Simulation summary

According to r²SCAN+rVV10, amorphous As34Te66 (remark: a learned potential made the glass) has a harmonic heat capacity (100 K) of 0.182 J/(g K), a harmonic heat capacity (150 K) of 0.204 J/(g K), a harmonic heat capacity (200 K) of 0.213 J/(g K), a harmonic heat capacity (250 K) of 0.218 J/(g K), a harmonic heat capacity (300 K) of 0.221 J/(g K) and a harmonic heat capacity (400 K) of 0.224 J/(g K).

According to r²SCAN with HSE06 band edges, substitutional Be on the B site in tetragonal Ag2BGaS4 (I-4, tetragonal) (growth conditions most conducive to defect formation) has a formation energy with Fermi level at valence band top (charge +1) of 1.52 eV, a formation energy with Fermi level at valence band top (charge 0) of 1.09 eV and a formation energy with Fermi level at valence band top (charge -1) of 1.23 eV.

According to PBEsol, tetragonal CGeSn2 (P-4m2, tetragonal) has a lowest optical phonon at the zone centre (negative if imaginary) of 39.32 cm⁻¹.

At the r²SCAN level, monoclinic AsCdPSi (Cc, monoclinic) shows a field gradient Vzz (Cd) of 6.78 ×10²¹ V/m², a field gradient's asymmetry (Cd) of 0.10, a field gradient Vzz (Si) of 0.31 ×10²¹ V/m², a field gradient's asymmetry (Si) of 0.93, a field gradient Vzz (As) of -13.6 ×10²¹ V/m² and a field gradient's asymmetry (As) of 0.77.

According to r²SCAN+rVV10, CuAu(101) on OsB2(110) (ruthenium diboride structure) has a work of separation of 2.91 J/m², a work of adhesion (at most twice the metal's surface energy) of 2.81 J/m², a contact angle of 0 degrees and a spacing of 1.86 Å.

According to PBEsol, hexagonal delafossite CuO2Y ((0001) plane strained biaxially by +1%, remaining dimensions unchanged) has a static dielectric constant of 12.

At the r²SCAN level, a (30-31) slab of hexagonal BaS3Ti (P6_3/mmc, hexagonal) (BaS2 (out of BaS3) termination above Ti and, on the other side, BaS3 termination above Ti, S (out of BaS3) and Ti) shows a mean surface energy of 0.38 J/m² and a mean tensile surface stress averaged over directions of 0.6 N/m.

According to r²SCAN, tetragonal Al2HfRh3 (P4/mmm, tetragonal) has a formation energy of -1.1 eV per atom.